Computed values

PET-OMat-S (machine-learned potential) gives InGa2Sc3N6 (space group Amm2) a cell volume of 315.7 Å³ and a number of atoms in the cell of 24.
GGA-PBEsol gives CuAg (space group Pm-3m) a cell volume (2 atoms) of 28.00 Å³.
HSE06+D3 predicts that HfZrS4 (space group P2/m) has a cell volume of 278.4 Å³ and a number of formula units Z of 2.
GGA-PBEsol gives D019 Ni3Sn a cell volume (8 atoms) of 99.37 Å³.
r²SCAN predicts that ScSn2TaO6 (space group Fm-3m) has a cell volume (Z = 4) of 534.6 Å³ and a volume per atom of 13.37 Å³.
r²SCAN gives BaSrS2O8 (space group R-3) a cell volume (hexagonal axes, 36 atoms) of 525.6 Å³.
r2SCAN+rVV10 gives AsSe (space group Pmma) a cell volume of 117.7 Å³ and a number of formula units Z of 2.
r²SCAN predicts that B7PAs2Sb4 (space group R3m) has a cell volume (hexagonal axes) of 670.2 Å³, a number of formula units Z of 3 and a volume per atom of 15.96 Å³.
rev-vdW-DF2 gives Si3I6Cl2 (space group C2) a cell volume (22 atoms) of 815.1 Å³ and a volume per atom of 37.05 Å³.
r²SCAN predicts that Y2Cu3AlGe4 (space group P-4m2) has a cell volume (10 atoms) of 172.8 Å³ and a volume per atom of 17.28 Å³.
WC predicts that K2AgRhH6 (space group P-3m1) has a cell volume (10 atoms) of 147.3 Å³.
r²SCAN predicts that BaGe7N10 (space group Pc) has a cell volume of 500.4 Å³ and a number of formula units Z of 2.
GFN1-xTB (tight binding) gives In2PAs (space group P3m1) a cell volume of 109.0 Å³, a number of formula units Z of 1 and a volume per atom of 27.25 Å³.
PET-MAD-S 1.6 (machine-learned potential) predicts that CaCuP (space group P63/mmc) has a cell volume (Z = 2) of 109.7 Å³.
r2SCAN+U predicts that OsVF6 (space group R-3) has a cell volume (hexagonal axes) of 310.1 Å³ and a number of formula units Z of 3.
r²SCAN predicts that Mo2Ru2CN (space group Imm2) has a cell volume (12 atoms) of 142.4 Å³ and a volume per atom of 11.87 Å³.
rVV10 predicts that TiPt2S2Se4 (space group P3m1) has a cell volume (Z = 1) of 194.2 Å³ and a volume per atom of 21.58 Å³.
r²SCAN gives AuSn8Sb (space group C222) a cell volume of 551.6 Å³ and a number of atoms in the cell of 20.
GGA-PBEsol predicts that CuSnPTe (space group R3m) has a cell volume (hexagonal axes, Z = 3) of 303.6 Å³ and a volume per atom of 25.30 Å³.
rigid-ion Morse (force field) predicts that SnSiO4 (space group Pmn21) has a cell volume of 121.5 Å³, a number of formula units Z of 2 and a volume per atom of 10.12 Å³.
PET-MAD-S 1.6 (machine-learned potential) predicts that TiMoGeC3 (space group P3m1) has a cell volume (Z = 2) of 151.9 Å³.
PET-OMat-S (machine-learned potential) gives Ni4PdSn (space group P-1) a cell volume of 78.03 Å³ and a number of formula units Z of 1.
PET-OMat-S (machine-learned potential) gives CsVS2O8 (space group C2/m) a cell volume (24 atoms) of 393.9 Å³.
GFN1-xTB (tight binding) gives Zr2Ti5C3N4 (space group R3m) (remark: doubtful: the cell isn't fully relaxed) a cell volume (hexagonal axes, Z = 3) of 415.7 Å³.